Computed values

At the r²SCAN+rVV10 level, a-NbWSiOx (Nb:W:Si = 67:24:9) (remark: a learned potential made the glass; the cells have voids) shows a harmonic heat capacity (500 K) of 0.514 J/(g K) and a harmonic heat capacity (600 K) of 0.534 J/(g K).
At the r²SCAN+rVV10 level, a-SiB (atomic ratio Si:B = 66:34, 2.258 g/cm3) (remark: a learned potential made the glass) shows a harmonic heat capacity (100 K) of 0.289 J/(g K), a harmonic heat capacity (150 K) of 0.479 J/(g K), a harmonic heat capacity (200 K) of 0.627 J/(g K), a harmonic heat capacity (250 K) of 0.738 J/(g K), a harmonic heat capacity (300 K) of 0.819 J/(g K) and a harmonic heat capacity (400 K) of 0.924 J/(g K).
According to r²SCAN+rVV10, amorphous As32Ge18S50 (remark: a learned potential made the glass) has a harmonic heat capacity (500 K) of 0.452 J/(g K) and a harmonic heat capacity (600 K) of 0.457 J/(g K).
At the DFT (r2SCAN) level, amorphous Cu64Y23Ti13 (remark: a learned potential made the glass) shows a harmonic heat capacity (100 K) of 0.259 J/(g K), a harmonic heat capacity (150 K) of 0.311 J/(g K), a harmonic heat capacity (200 K) of 0.335 J/(g K), a harmonic heat capacity (250 K) of 0.347 J/(g K), a harmonic heat capacity (300 K) of 0.354 J/(g K) and a harmonic heat capacity (400 K) of 0.361 J/(g K).
According to r²SCAN+rVV10, a-LaZrMgHfOx (La:Zr:Mg:Hf = 32:29:21:18) (remark: a learned potential made the glass) has a harmonic heat capacity (500 K) of 0.445 J/(g K) and a harmonic heat capacity (600 K) of 0.457 J/(g K).
According to r²SCAN+rVV10, a-B-Si-O-N (cation ratio B:Si = 67:33, N/(N+O) = 0.26) (remark: a learned potential made the glass) has a harmonic heat capacity (100 K) of 0.273 J/(g K), a harmonic heat capacity (150 K) of 0.429 J/(g K), a harmonic heat capacity (200 K) of 0.572 J/(g K), a harmonic heat capacity (250 K) of 0.700 J/(g K), a harmonic heat capacity (300 K) of 0.813 J/(g K) and a harmonic heat capacity (400 K) of 0.996 J/(g K).
According to r²SCAN+rVV10, amorphous Nb69Ta18Ti13 oxide (remark: a learned potential made the glass; the cells have voids) has a harmonic heat capacity (100 K) of 0.185 J/(g K), a harmonic heat capacity (150 K) of 0.278 J/(g K), a harmonic heat capacity (200 K) of 0.350 J/(g K), a harmonic heat capacity (250 K) of 0.405 J/(g K), a harmonic heat capacity (300 K) of 0.446 J/(g K) and a harmonic heat capacity (400 K) of 0.499 J/(g K).
According to r²SCAN+rVV10, a-SiCaOx (Si:Ca = 62:38) (remark: a learned potential made the glass) has a harmonic heat capacity (500 K) of 0.919 J/(g K) and a harmonic heat capacity (600 K) of 0.968 J/(g K).
At the r²SCAN+rVV10 level, amorphous Ti62Bi38 oxide (remark: a learned potential made the glass) shows a harmonic heat capacity (500 K) of 0.455 J/(g K) and a harmonic heat capacity (600 K) of 0.469 J/(g K).
At the r²SCAN+rVV10 level, a-SiYBOx (Si:Y:B = 45:35:20) (remark: a learned potential made the glass) shows a harmonic heat capacity (100 K) of 0.231 J/(g K), a harmonic heat capacity (150 K) of 0.352 J/(g K), a harmonic heat capacity (200 K) of 0.449 J/(g K), a harmonic heat capacity (250 K) of 0.528 J/(g K), a harmonic heat capacity (300 K) of 0.592 J/(g K) and a harmonic heat capacity (400 K) of 0.686 J/(g K).
According to DFT (r2SCAN), amorphous Fe77P16C7 (remark: a learned potential made the glass) has a harmonic heat capacity (100 K) of 0.247 J/(g K), a harmonic heat capacity (150 K) of 0.344 J/(g K), a harmonic heat capacity (200 K) of 0.399 J/(g K), a harmonic heat capacity (250 K) of 0.432 J/(g K), a harmonic heat capacity (300 K) of 0.453 J/(g K) and a harmonic heat capacity (400 K) of 0.476 J/(g K).
According to r²SCAN+rVV10, a-La-Hf-Zr-O-N (cation ratio La:Hf:Zr = 39:33:28, N/(N+O) = 0.43) (remark: a learned potential made the glass) has a harmonic heat capacity (500 K) of 0.351 J/(g K) and a harmonic heat capacity (600 K) of 0.360 J/(g K).
At the r²SCAN+rVV10 level, a-Si-B-O-N (cation ratio Si:B = 80:20, N/(N+O) = 0.26) (remark: a learned potential made the glass; the cells have voids) shows a harmonic heat capacity (100 K) of 0.237 J/(g K), a harmonic heat capacity (150 K) of 0.389 J/(g K), a harmonic heat capacity (200 K) of 0.523 J/(g K), a harmonic heat capacity (250 K) of 0.639 J/(g K), a harmonic heat capacity (300 K) of 0.739 J/(g K) and a harmonic heat capacity (400 K) of 0.895 J/(g K).
At the r²SCAN+rVV10 level, amorphous gallium zinc indium oxide (Ga0.5Zn0.27In0.23O1.365) (remark: a learned potential made the glass) shows a harmonic heat capacity (100 K) of 0.201 J/(g K), a harmonic heat capacity (150 K) of 0.291 J/(g K), a harmonic heat capacity (200 K) of 0.361 J/(g K), a harmonic heat capacity (250 K) of 0.413 J/(g K), a harmonic heat capacity (300 K) of 0.451 J/(g K) and a harmonic heat capacity (400 K) of 0.499 J/(g K).
At the DFT (r2SCAN) level, Co–Ga–B metallic glass (70 at.% Co, 5 at.% Ga and 25 at.% B) (remark: a learned potential made the glass) shows a harmonic heat capacity (100 K) of 0.219 J/(g K), a harmonic heat capacity (150 K) of 0.317 J/(g K), a harmonic heat capacity (200 K) of 0.378 J/(g K), a harmonic heat capacity (250 K) of 0.418 J/(g K), a harmonic heat capacity (300 K) of 0.444 J/(g K) and a harmonic heat capacity (400 K) of 0.475 J/(g K).
At the r²SCAN+rVV10 level, a-HfAlMgOx (Hf:Al:Mg = 57:23:20) (remark: a learned potential made the glass) shows a harmonic heat capacity (100 K) of 0.133 J/(g K), a harmonic heat capacity (150 K) of 0.207 J/(g K), a harmonic heat capacity (200 K) of 0.268 J/(g K), a harmonic heat capacity (250 K) of 0.314 J/(g K), a harmonic heat capacity (300 K) of 0.349 J/(g K) and a harmonic heat capacity (400 K) of 0.394 J/(g K).
At the r²SCAN+rVV10 level, a-SnHfSiWOx (Sn:Hf:Si:W = 54:26:12:8) (remark: a learned potential made the glass) shows a harmonic heat capacity (500 K) of 0.416 J/(g K) and a harmonic heat capacity (600 K) of 0.432 J/(g K).
At the r²SCAN+rVV10 level, a-NbLaOx (Nb:La = 58:42) (remark: a learned potential made the glass) shows a harmonic heat capacity (500 K) of 0.473 J/(g K) and a harmonic heat capacity (600 K) of 0.488 J/(g K).
At the DFT (r2SCAN) level, amorphous Fe79B14W7 (remark: a learned potential made the glass) shows a harmonic heat capacity (500 K) of 0.406 J/(g K) and a harmonic heat capacity (600 K) of 0.412 J/(g K).
At the r²SCAN+rVV10 level, amorphous Si95B5 oxynitride with 5% N (remark: a learned potential made the glass; the cells have voids) shows a harmonic heat capacity (500 K) of 0.976 J/(g K) and a harmonic heat capacity (600 K) of 1.04 J/(g K).
According to r²SCAN+rVV10, a-Ge–As–Sb–Te (7 at.% Ge, 25 at.% As, 6 at.% Sb and 62 at.% Te) (remark: a learned potential made the glass) has a harmonic heat capacity (500 K) of 0.224 J/(g K) and a harmonic heat capacity (600 K) of 0.224 J/(g K).
At the r²SCAN+rVV10 level, a-SnSiInOx (Sn:Si:In = 56:30:14) (remark: a learned potential made the glass) shows a harmonic heat capacity (100 K) of 0.175 J/(g K), a harmonic heat capacity (150 K) of 0.261 J/(g K), a harmonic heat capacity (200 K) of 0.329 J/(g K), a harmonic heat capacity (250 K) of 0.383 J/(g K), a harmonic heat capacity (300 K) of 0.424 J/(g K) and a harmonic heat capacity (400 K) of 0.481 J/(g K).
At the r²SCAN+rVV10 level, a-SiBLiOx (Si:B:Li = 66:25:9) (remark: a learned potential made the glass; the cells have voids) shows a harmonic heat capacity (100 K) of 0.294 J/(g K), a harmonic heat capacity (150 K) of 0.450 J/(g K), a harmonic heat capacity (200 K) of 0.584 J/(g K), a harmonic heat capacity (250 K) of 0.697 J/(g K), a harmonic heat capacity (300 K) of 0.794 J/(g K) and a harmonic heat capacity (400 K) of 0.945 J/(g K).
According to r²SCAN+rVV10, amorphous Al36B25Si22Ge17 oxide (remark: a learned potential made the glass) has a harmonic heat capacity (100 K) of 0.262 J/(g K), a harmonic heat capacity (150 K) of 0.404 J/(g K), a harmonic heat capacity (200 K) of 0.524 J/(g K), a harmonic heat capacity (250 K) of 0.624 J/(g K), a harmonic heat capacity (300 K) of 0.708 J/(g K) and a harmonic heat capacity (400 K) of 0.833 J/(g K).
At the r²SCAN+rVV10 level, an amorphous solid of 80.0% TeO2, 5.0% Li2O, 15.0% Nb2O5 by moles (remark: a learned potential made the glass) shows a harmonic heat capacity (100 K) of 0.191 J/(g K), a harmonic heat capacity (150 K) of 0.271 J/(g K), a harmonic heat capacity (200 K) of 0.331 J/(g K), a harmonic heat capacity (250 K) of 0.375 J/(g K), a harmonic heat capacity (300 K) of 0.408 J/(g K) and a harmonic heat capacity (400 K) of 0.451 J/(g K).
According to r²SCAN+rVV10, a-Ge–As–Te–Se (41 at.% Ge, 21 at.% As, 22 at.% Te and 16 at.% Se) (remark: a learned potential made the glass) has a harmonic heat capacity (100 K) of 0.207 J/(g K), a harmonic heat capacity (150 K) of 0.244 J/(g K), a harmonic heat capacity (200 K) of 0.262 J/(g K), a harmonic heat capacity (250 K) of 0.271 J/(g K), a harmonic heat capacity (300 K) of 0.276 J/(g K) and a harmonic heat capacity (400 K) of 0.282 J/(g K).
At the DFT (r2SCAN) level, Ni–W–B metallic glass (50 at.% Ni, 33 at.% W and 17 at.% B) (remark: a learned potential made the glass) shows a harmonic heat capacity (100 K) of 0.140 J/(g K), a harmonic heat capacity (150 K) of 0.185 J/(g K), a harmonic heat capacity (200 K) of 0.211 J/(g K), a harmonic heat capacity (250 K) of 0.228 J/(g K), a harmonic heat capacity (300 K) of 0.238 J/(g K) and a harmonic heat capacity (400 K) of 0.251 J/(g K).
According to r²SCAN+rVV10, a-Si-B-O-N (cation ratio Si:B = 82:18, N/(N+O) = 0.25) (remark: a learned potential made the glass; the cells have voids) has a harmonic heat capacity (500 K) of 1.00 J/(g K) and a harmonic heat capacity (600 K) of 1.07 J/(g K).
According to r²SCAN+rVV10, a-HfLaSiOx (Hf:La:Si = 56:35:9) (remark: a learned potential made the glass) has a harmonic heat capacity (100 K) of 0.138 J/(g K), a harmonic heat capacity (150 K) of 0.199 J/(g K), a harmonic heat capacity (200 K) of 0.244 J/(g K), a harmonic heat capacity (250 K) of 0.278 J/(g K), a harmonic heat capacity (300 K) of 0.302 J/(g K) and a harmonic heat capacity (400 K) of 0.334 J/(g K).
According to r²SCAN+rVV10, amorphous Zr37La36Hf27 oxynitride with 30% N (remark: a learned potential made the glass) has a harmonic heat capacity (500 K) of 0.375 J/(g K) and a harmonic heat capacity (600 K) of 0.386 J/(g K).
According to r²SCAN+rVV10, TiO2-doped SiO2 glass (5 mol% TiO2) (remark: a learned potential made the glass; the cells have voids) has a harmonic heat capacity (500 K) of 0.958 J/(g K) and a harmonic heat capacity (600 K) of 1.02 J/(g K).
At the r²SCAN+rVV10 level, amorphous Si51Ta31Hf18 oxide (remark: a learned potential made the glass) shows a harmonic heat capacity (100 K) of 0.159 J/(g K), a harmonic heat capacity (150 K) of 0.234 J/(g K), a harmonic heat capacity (200 K) of 0.295 J/(g K), a harmonic heat capacity (250 K) of 0.344 J/(g K), a harmonic heat capacity (300 K) of 0.383 J/(g K) and a harmonic heat capacity (400 K) of 0.440 J/(g K).